DFT results

We ran HSE06+D3(BJ) on ZrTiVS6 (Cm) and found that its cell volume V is 338.8 Å³, its number of formula units Z is 2 and its volume per atom is 18.82 Å³.

When Heusler Ni2TiGa (Fm-3m) is calculated with MACE-MPA-0 (a learned potential that was trained on PBE), at its own relaxed structure and not DFT's, the unit-cell volume is 203.4 Å³, the number of atoms in the cell is 16 and the volume per atom is 12.71 Å³.

We ran PBE+D3(BJ) on rhombohedral zinc thioindate (R3m) and found that its volume of the unit cell (hexagonal axes, 21 atoms) is 476.7 Å³.

When ScBeB (P63/mmc) is calculated with r2SCAN meta-GGA, the cell volume is 69.72 Å³, the number of atoms in the cell is 6 and the volume per atom is 11.62 Å³.

We ran rev-vdW-DF2 on ScTaP2 (P4/mmm) and found that its unit cell volume (Z = 1) is 67.39 Å³ and its volume per atom is 16.85 Å³.

When Y2Co2RhGe (C2/m) is calculated with r2SCAN meta-GGA, the volume of the conventional unit cell (Z = 2) is 194.8 Å³ and the volume per atom is 16.24 Å³.

We ran HISS on Pd3Pt3Cu2 (Immm) and found that its cell volume (16 atoms) is 226.8 Å³.

We ran SevenNet-l3i5 (machine-learned potential) on Zr3Si5C8 (P3m1) and found that its volume of the unit cell is 206.8 Å³ and its number of atoms in the cell is 16.

When calcium magnesium orthosilicate olivine is calculated with vdW-DF3-opt2, the volume of the unit cell (28 atoms) is 341.0 Å³.

We ran r2SCAN meta-GGA on MgFeIr2 (Fm-3m) and found that its conventional cell volume is 223.0 Å³ and its number of atoms in the cell is 16.

We ran MACE-MPA-0 (machine-learned potential) on Ag2TiInO4 (C2/m) (remark: not the ground state) and found that its unit cell volume is 224.2 Å³ and its number of formula units Z is 2.

We ran r2SCAN+rVV10 on GaAlSb2 (P-4m2) and found that its unit-cell volume is 115.3 Å³ and its number of formula units Z is 1.

When ZrCuSiAs (P4/nmm) is calculated with r2SCAN meta-GGA, the unit cell volume (Z = 2) is 129.5 Å³ and the volume per atom is 16.19 Å³.

We ran MACE-MPA-0 (machine-learned potential) on V3Mo2Rh (P4/mmm) and found that its conventional cell volume (6 atoms) is 86.38 Å³.

When MgCo6Ge6 (P6/mmm) is calculated with GGA-PBE, the unit cell volume is 171.5 Å³, the number of atoms in the cell is 13 and the volume per atom is 13.19 Å³.

When Ti3CN (P3m1) is calculated with r2SCAN+rVV10, the unit cell volume is 57.95 Å³, the number of formula units Z is 1 and the volume per atom is 11.59 Å³.

We ran r2SCAN meta-GGA on Fe5Ni6Rh (Cmmm) and found that its unit cell volume is 274.3 Å³ and its number of atoms in the cell is 24.

When LaAcS3 (Pnma) is calculated with r2SCAN+rVV10, the unit cell volume (20 atoms) is 526.0 Å³.

When rock-salt TiC (Fm-3m) is calculated with r2SCAN meta-GGA, the unit cell volume is 81.06 Å³ and the number of formula units Z is 4.

When NiAu2 (C2/m) is calculated with EAM (force field), the cell volume is 180.6 Å³ and the number of atoms in the cell is 12.

When LaRuVSi2 (I-4m2) is calculated with GGA-PBEsol, the volume of the unit cell is 174.4 Å³ and the number of atoms in the cell is 10.

We ran r2SCAN+U on MnTcBr6 (P312) and found that its volume of the conventional unit cell (Z = 1) is 247.0 Å³.

We ran vdW-DF-C09 on indium metal (R-3m) and found that its unit-cell volume (hexagonal axes) is 236.4 Å³ and its number of atoms in the cell is 9.

When LaPSe (Pnma) is calculated with GGA-PBEsol, the cell volume (12 atoms) is 278.9 Å³.

When CaCu2Au3 (P6/mmm) is calculated with GAM, the unit cell volume is 122.1 Å³ and the number of formula units Z is 1.

We ran r2SCAN+rVV10 on CdGaSbTe (R3m) and found that its cell volume V (hexagonal axes) is 376.0 Å³ and its number of atoms in the cell is 12.

We ran PET-OMat-S (machine-learned potential) on MgZnSSe (Pmm2) and found that its volume of the conventional unit cell is 93.59 Å³ and its number of formula units Z is 1.

We ran r2SCAN meta-GGA on CsSmGeS4 (P2_12_12_1) and found that its cell volume (Z = 4) is 801.9 Å³ and its volume per atom is 28.64 Å³.

We ran DFT-LDA on KMgBO3 (C2/c) and found that its volume of the conventional unit cell is 264.5 Å³, its number of formula units Z is 4 and its volume per atom is 11.02 Å³.

We ran r2SCAN meta-GGA on Sc3Mg3Pt2 (P4/mmm) and found that its cell volume V (8 atoms) is 163.3 Å³.

When Ti2AlN (R3m) is calculated with GGA-PBEsol, the unit cell volume (hexagonal axes, Z = 3) is 154.5 Å³ and the volume per atom is 12.88 Å³.

We ran SevenNet-l3i5 (machine-learned potential) on Ti3CrN2 (Imma) and found that its unit cell volume (Z = 4) is 282.4 Å³ and its volume per atom is 11.77 Å³.